1. Zr3TiO8 (space group Cmmm): DFT-PBEsol cell volume (24 atoms) 289.7 Å³
2. AlBN2 (space group P-6m2): vdW-DF-cx cell volume 47.40 Å³, number of atoms in the cell 4, volume per atom 11.85 Å³